Simulation summary

r2SCAN meta-GGA predicts that TiTaVRh in P4mm has a magnitude of the V spin magnetic moment with spin-orbit coupling of 0.90 Bohr magnetons. r2SCAN with HSE06 band edges predicts that a Mn_Sc center in Y₂ScInS₆ in R3 has an ε(+/3+) − E_v of 0.55 eV, an E_c − ε(+/3+) of 2.10 eV, an ε(0/+) − E_v of 0.92 eV, an E_c − ε(0/+) of 1.72 eV, an ε(-/0) − E_v of 1.04 eV and an E_c − ε(-/0) of 1.60 eV. r2SCAN+rVV10 predicts that BaBi₂O₄ in C2/m has an a-axis lattice thermal conductivity at 300 K (r2SCAN, phonon BTE) of 0.93 W/mK, a component of the lattice thermal conductivity tensor along b at 300 K (DFT-r2SCAN, BTE) of 5.04 W/mK, a κ_L along c at 300 K (r2SCAN-BTE) of 1.31 W/mK, a phonon mean free path at which the normalized cumulative κ_L reaches 0.5 (BTE with r2SCAN, T = 300 K) of 10.1 nm, a direction-averaged phonon thermal conductivity of the isotopically pure crystal at 300 K from the Boltzmann transport equation with r2SCAN of 2.43 W/mK and a 4ph scattering rate Γ_4ph normalised by the total rate for heat-carrying modes at 300 K (BTE with r2SCAN force constants) of 9.0 %. r2SCAN meta-GGA gives Co3Pd2Ga8 in Cmmm a N_3d(E_F) of Co in states/(eV·Co atom) of 0.52, a N_4d(E_F) of Pd in states/(eV·Pd atom) of 0.13, a N_4s(E_F) of Ga in states/(eV·Ga atom) of 0.033 and a N_4p(E_F) of Ga in states/(eV·Ga atom) of 0.17. DD-RSH-CAM gives a Sn_In center in Ag₂InAlTe₄ in I4̄ an ε(0/+) − E_v of 1.13 eV, an E_c − ε(0/+) of 0.71 eV, an ε(-/0) − E_v of 1.47 eV and an E_c − ε(-/0) of 0.37 eV. MS2 gives Ag₂SnAsP in P2/m ((1,1) superlattice) (remark: doubtful: it includes the strain energy of another functional's geometry) an enthalpy of formation of 0.1 eV/atom. DFT (PBEsol) predicts that a MnFeGa(110) slab in I4mm (7.3 Å thin film) (remark: doubtful) has a work function of 4.6 eV. HSE06+SOC gives the AlSb₀.₈₇₅As₀.₁₂₅–AlSb heterointerface, coherently strained to (001)-oriented GaSb a conduction band lineup (AlSb measured from AlSb0.875As0.125) of 0.023 eV, a valence band lineup (AlSb0.875As0.125 measured from AlSb) of -0.075 eV, a calculated bandgap of AlSb0.875As0.125 of 1.508 eV and a calculated bandgap of AlSb of 1.456 eV. r2SCAN meta-GGA gives HgCr2Se3S in Imm2 an enthalpy of formation of -0.7 eV/atom. r2SCAN+SOC gives p-type carriers in MoO₃ in Pnma a 300 K Seebeck coefficient when doped to 1e+18 carriers per cubic centimeter of 733 μV K⁻¹, a 300 K Seebeck coefficient when doped to 1e+19 carriers per cubic centimeter of 536 μV K⁻¹, a 300 K Seebeck coefficient when doped to 1e+20 carriers per cubic centimeter of 344 μV K⁻¹ and a 300 K Seebeck coefficient when doped to 1e+21 carriers per cubic centimeter of 169 μV K⁻¹. r2SCAN+rVV10 gives LiFeI₄ in P2/m a mean bond length between the Fe site and its 6 nearest neighbours of 2.795 Å. DFT (PBEsol) predicts that SrCaSn₂O₆ in Amm2 has a Hill shear modulus of 71.29 GPa, an E_Hill of 182.1 GPa, a highest zone-center phonon frequency of the computed cell of 662.0 cm^-1, an enthalpy of mixing ΔH_mix from the Cmcm end members CaSnO₃ and SrSnO₃ of 5.026 meV per atom, a ν (Hill average) of 0.277 and a polycrystalline P-wave velocity of 6.186 km/s.